{"formula": "Ga2Fe5Si", "sg": "I4/mmm", "xc": "r2SCAN", "shear modulus [GPa]": 73, "Young's modulus [GPa]": 190}
{"formula": "MgPdAgGa", "sg": "F-43m", "xc": "r2SCAN", "shear modulus [GPa]": 32.8, "Young's modulus [GPa]": 89.6, "Poisson ratio": 0.36, "density [g/cm³]": 8.09, "hydrostatic bulk modulus [GPa]": 110, "universal anisotropy index": 3.3}